DFT results

Q: What does r2SCAN give for SrScAu2Ga2 (P-3m1)?
A: The ρλ along the worst axis is 27.9 ×10⁻¹⁶ Ω m².

Task: estimate the r2SCAN result for TiPdZnAl (F-43m).
Answer: interband contribution to ε2 at 0.5 eV 6.1, interband contribution to ε2 at 0.75 eV 9.9, interband contribution to ε2 at 1 eV 25, interband contribution to ε2 at 1.25 eV 29, interband contribution to ε2 at 1.5 eV 23 and interband contribution to ε2 at 2 eV 14

Q: What does r²SCAN with HSE06 band edges give for V_K in K2Na4Be2O5 (P4_2/mnm) (in the growth environment that most promotes this defect) (remark: further charges may be stable)?
A: The defect formation energy at mid-gap is 0.20 eV.

Task: estimate the r²SCAN+U result for Mn3O4 (I4_1/amd) (at T = 600 K).
Answer: ω at 50% κph accumulation (100 nm grains) 92 cm^-1 and ω at 90% κph accumulation (100 nm grains) 367 cm^-1

Q: What does r²SCAN+rVV10 give for AgAl5Te8 (C2)?
A: The hole mass 2° off the bc-plane normal is 0.40 mₑ, the effective hole mass parallel to b is 1.1 mₑ and the m* of holes at 2° from the c-axis is 3.1 mₑ.

Q: What does r2SCAN give for K2MgRh2O6 (R-3)?
A: The magnetization is 0.16 T and the spin polarization at the Fermi level is -100 %.

Task: estimate the r²SCAN + spin-orbit coupling result for holes in MgB2O4 (C2/c).
Answer: maximum power factor per unit relaxation time (PF/τ) at 300 K 26 ×10¹⁰ W/(m K² s), maximum power factor per unit relaxation time (PF/τ) at 600 K 34 ×10¹⁰ W/(m K² s) and maximum power factor per unit relaxation time (PF/τ) at 900 K 37 ×10¹⁰ W/(m K² s)

Task: estimate the r2SCAN result for Sr3MgSn3 (C2/m).
Answer: 4d-projected local density of states at the Fermi level per eV per strontium atom 0.26, 5s-projected local density of states at the Fermi level per eV per tin atom 0.021 and 5p-projected local density of states at the Fermi level per eV per tin atom 0.16

Q: What does r2SCAN give for Tl2Te3O7 (P-1)?
A: The number of electrons in occupied 5p states per Te atom is 1.9, the DOS-weighted average of E − E_VBM over occupied Te 5p states is -4.32 eV, the number of electrons in occupied 2p states per O atom is 5.0 and the DOS-weighted average of E − E_VBM over occupied O 2p states is -2.75 eV.

Q: What does r²SCAN+rVV10 give for KI2Br6 (C2/c)?
A: The ħω_p is 2.25 eV, the RMS Fermi velocity is 5.10 ×10⁵ m/s, the product of resistivity and mean free path is 52.1 ×10⁻¹⁶ Ω m², the smallest intraband plasma frequency is 0.09 eV, the largest intraband plasma frequency is 3.79 eV and the electrical resistivity times electron mean free path (ρ·λ) for transport along the best axis is 18.6 ×10⁻¹⁶ Ω m².

Task: estimate the r²SCAN+rVV10 result for FrRbSe2 (P-62m).
Answer: theoretical minimum vertical gap between the valence and conduction bands 1.24 eV, theoretical band gap in the presence of spin-orbit coupling 1.13 eV and theoretical lowest direct bandgap including spin-orbit interaction 1.20 eV

Task: estimate the r2SCAN result for Co2Pt3Cu (P4/mmm).
Answer: Re(ε) at 633 nm -11 and imaginary part of the dielectric constant at a wavelength of 633 nm 26